First-principles data

With r²SCAN, we obtain for Ti$_4$SnGeC$_2$ (#187) a volume of the unit cell (8 atoms) of 112.7 Å³.

Calculations on B2 NiAl (Pm-3m) with PBEsol yield a volume of the unit cell (Z = 1) of 23.47 Å³.

With r2SCAN+rVV10, we obtain for Hg$_{11}$Ga$_4$As$_4$Br$_{16}$ (#12) a volume of the unit cell (Z = 2) of 2232 Å³.

With r2SCAN+rVV10, we obtain for Ca$_2$ZnSb$_2$ (#62) a volume of the unit cell (Z = 4) of 553.2 Å³.

With SevenNet-l3i5 (machine-learned potential), we obtain for Ni$_4$Sn$_3$Sb (#12) a volume of the unit cell of 557.8 Å³, a number of atoms in the cell of 32 and a volume per atom of 17.43 Å³.

Calculations on TaNbP$_2$ (#7) with PET-OMAD-S (machine-learned potential) yield a volume of the unit cell (8 atoms) of 124.1 Å³ and a volume per atom of 15.51 Å³.

Calculations on Th3Ir4Si4 (Immm) with r²SCAN yield a volume of the unit cell of 420.2 Å³ and a number of atoms in the cell of 22.

With LDA, we obtain for Sc$_2$TeSeH$_2$ (#187) a volume of the unit cell of 85.09 Å³, a number of atoms in the cell of 6 and a volume per atom of 14.18 Å³.

Calculations on HfPtAl (#62) with r²SCAN yield a volume of the unit cell (Z = 4) of 208.6 Å³ and a volume per atom of 17.38 Å³.

Calculations on omega-Ti with MEAM (force field) yield a volume of the unit cell of 53.25 Å³ and a number of atoms in the cell of 3.

Calculations on Cs$_2$HgS$_2$ (#12) with r2SCAN+rVV10 yield a volume of the unit cell of 367.4 Å³, a number of atoms in the cell of 10 and a volume per atom of 36.74 Å³.

Calculations on Zr$_3$S$_5$Se (#146) with r2SCAN+rVV10 yield a volume of the unit cell (hexagonal axes) of 631.3 Å³ and a number of formula units Z of 3.